crystal & space group & method & result \\
\hline
Ti$_{2}$Co & I4/mcm, No. 140 & PBEsol & unit cell volume 172.1 Å³; number of formula units Z 4 \\
NO$_{3}$Br & Cmc2$_{1}$, No. 36 & r2SCAN+D4 & conventional cell volume (20 atoms) 324.4 Å³; volume per atom 16.22 Å³ \\
Ta3Nb2Mo & Cmmm & r2SCAN & unit-cell volume 210.5 Å³; number of formula units Z 2 \\
CaPbZrTiO6 & Pmm2 & PBEsol & conventional cell volume 132.8 Å³; number of formula units Z 1 \\
BSb & F-43m & PBE & conventional cell volume 146.4 Å³; number of formula units Z 4 \\
ordered Pd$_{3}$In$_{1.5}$Ga$_{0.5}$Hf & Cmmm, No. 65 & HSE06 & unit cell volume (24 atoms) 416.7 Å³ \\
Au2InSn & R3m & TM & unit cell volume (hexagonal axes, Z = 3) 269.4 Å³ \\
Pb$_{5}$SeTe$_{4}$ & C2/m, No. 12 & PBEsol & volume of the conventional unit cell 647.0 Å³; number of formula units Z 2 \\
GdNiSi$_{3}$ & Cmmm, No. 65 & r2SCAN+rVV10 & unit cell volume 326.6 Å³; number of atoms in the cell 20 \\
Sr$_{3}$PbO$_{4}$ & Amm2, No. 38 & PBEsol & unit-cell volume 272.2 Å³; number of formula units Z 2; volume per atom 17.01 Å³ \\
RhNi$_{4}$ & I4/mmm, No. 139 & PBEsol & unit-cell volume 111.4 Å³; number of atoms in the cell 10 \\
Rb2Nb3Cl9 & C2/m & r2SCAN & unit-cell volume (56 atoms) 1558 Å³ \\
CuHgSe$_{2}$ & P$\bar{4}$m2, No. 115 & r2SCAN & unit cell volume (4 atoms) 97.32 Å³ \\
tetragonal Na$_{3}$SbS$_{4}$ & - & BEEF-vdW & cell volume V 384.6 Å³; number of atoms in the cell 16; volume per atom 24.04 Å³ \\
Si$_{3}$GeSn$_{2}$ & P3m1, No. 156 & PBEsol & conventional cell volume (6 atoms) 151.1 Å³ \\
Si5C2Sn3 & Cm & r2SCAN & unit-cell volume 375.8 Å³; number of formula units Z 2 \\